pyrochlore lutetium digermanate in Fd3̄m, holes | r²SCAN + SOC | S (900 K, doping 1e+18 cm⁻³): 847 μV K⁻¹ | S (900 K, doping 1e+19 cm⁻³): 648 μV K⁻¹ | S (900 K, doping 1e+20 cm⁻³): 450 μV K⁻¹ | S (900 K, doping 1e+21 cm⁻³): 250 μV K⁻¹
rhombohedral Mg₃Ga₂S₆ in R3 | Boltzmann equation in r²SCAN | ratio of maximum to minimum directional lattice thermal conductivity at 300 K from the Boltzmann transport equation with the r2SCAN functional: 1.01 | minimum over directions of the lattice thermal conductivity κl at 300 K from r2SCAN Boltzmann transport: 6.15 W/m-K | mean relative phonon linewidth at 300 K (r2SCAN): 1.4 % | lattice thermal conductivity (κxx + κyy + κzz)/3 at 300 K (r2SCAN, BTE): 6.20 W/m-K
tetragonal Rh₃Al₅ in P4mm | DFT (PBEsol) (remark: without LO-TO splitting) | top zone-centre optical mode: 366 cm^-1
orthorhombic SmPd₂Ga in Pnma | r2SCAN meta-GGA | n(Sm 5d) per atom summed over filled states: 2.0 | mean energy of the filled samarium 5d states measured from the Fermi level: -2.52 eV | n(Pd 4d) per atom summed over filled states: 9.3 | mean energy of the filled palladium 4d states measured from the Fermi level: -3.25 eV | n(Ga 4s) per atom summed over filled states: 1.2 | mean energy of the filled gallium 4s states measured from the Fermi level: -6.88 eV
tetragonal Co₄PdGa₅ in P4/mmm | r2SCAN meta-GGA | n(Ga 4p) per atom summed over filled states: 2.3 | mean energy of the filled gallium 4p states measured from the Fermi level: -4.62 eV
cubic LiZrIrPb in F4̄3m | r2SCAN meta-GGA | energy separation between the two highest valence bands: 0.00 eV
orthorhombic La₂AgGaTe₅ in Cmc2₁ | r²SCAN+rVV10 | Ga 4s-band center vs. VBM (occupied states): -6.97 eV | n(Ga 4p) per atom summed over filled states: 1.9 | n(Te 5s) per atom summed over filled states: 1.7 | Te 5s-band center vs. VBM (occupied states): -10.79 eV | n(Te 5p) per atom summed over filled states: 4.4 | Te 5p-band center vs. VBM (occupied states): -2.32 eV
hexagonal Eu₂Ni₁₂P₇ in P6̄ | r2SCAN meta-GGA | mean Bader effective charge QB of Eu: 1.34 e | mean Bader effective charge QB of Ni: 0.13 e | mean Bader effective charge QB of P: -0.61 e